Calculated properties

Compound  Space group  System  Method  Remark  Result
wurtzite AlN  -  V<sub>Al</sub>-B<sub>Al</sub> pair  DFT-HSE06  B_Al–v_Al can rearrange into a lower defect  net magnetic moment of the defect with charge -1 2 μB; net magnetic moment of the defect with charge -2 1 μB; net magnetic moment of the defect with charge -3 0 μB
AgBO<sub>2</sub>  Cc, No. 9  -  GW (G0W0@r²SCAN)  -  calculated lowest direct bandgap 3.47 eV; quasiparticle weight at the valence band maximum 0.78; quasiparticle weight at the conduction band minimum 0.81; calculated E<sub>gap</sub> with SO coupling 3.40 eV; calculated spin-orbit-corrected direct band-gap energy 3.46 eV